Task: estimate the DFT-LDA result for Sc2PN (R-3m).
Answer: density of states within about 0.2 eV of the Fermi level 0.183 states/eV per atom, mean Fermi velocity 5.975 10⁵ m/s, Drude plasma energy (mean over directions) 3.819 eV, Drude plasma energy (in the basal plane) 4.264 eV, Drude plasma energy (along c) 2.718 eV and resistivity times mean free path, ρλ (mean over directions) 21.58 10⁻¹⁶ Ω m²

Task: estimate the GGA-PBEsol result for monoclinic Sc6SiC (P2/m) (remark: doubtful: the average over energy may be far from the value at the Fermi level itself, and can even change the other way).
Answer: density of states within about 0.2 eV of the Fermi level 1.227 states/eV per atom

Q: What does r2SCAN+rVV10+SOC give for hexagonal Nb6FeBi2 (P-62m) (-3% biaxial strain in the (11-20) plane)?
A: The density of states within about 0.2 eV of the Fermi level is 0.706 states/eV per atom.

Q: What does M06-SX give for hexagonal Zr3Ir2AgAl3 (P-62m)?
A: The density of states within about 0.2 eV of the Fermi level is 0.113 states/eV per atom.

Q: What does r2SCAN meta-GGA give for tetragonal WRh4 (I4/m)?
A: The density of states within about 0.2 eV of the Fermi level is 1.143 states/eV per atom.

Q: What does HSE06 hybrid DFT give for hexagonal Y3NiZn2Al3 (P-62m) (+2% uniaxial strain along [0001])?
A: The density of states within about 0.2 eV of the Fermi level is 0.405 states/eV per atom.

Q: What does HSE03 give for orthorhombic Ru2PtNi (Cmmm)?
A: The density of states within about 0.2 eV of the Fermi level is 0.963 states/eV per atom, the mean Fermi velocity is 5.132 10⁵ m/s, the shear modulus (Hill average) is 150.3 GPa, the Young's modulus (Hill average) is 386.0 GPa, the Poisson's ratio (Hill average) is 0.284 and the longitudinal speed of sound in a polycrystal is 5.889 km/s.

Task: estimate the HSE06 hybrid DFT result for VCo3Zn2 (P4/mmm).
Answer: density of states within about 0.2 eV of the Fermi level 0.310 states/eV per atom